Computed values

compound & space group & method & remark & result \\
\hline
Ca2Ir2O7 & No. 227 & DFT (r2SCAN) & - & density 7.24 g/cm³ \\
Cu2Co3O4 & Pca21 & r2SCAN+U & - & density 5.64 g/cm³; energy above competing phases 40 meV/atom \\
NaPaO3 & No. 161 & DFT (r2SCAN) & - & density 6.81 g/cm³; energy above competing phases 12 meV/atom; cohesive energy 6.50 eV/atom \\
Hf0.65La0.19Ti0.16O1.905 glass & - & r2SCAN+rVV10 & a learned potential made the glass & density 7.99 g/cm³ \\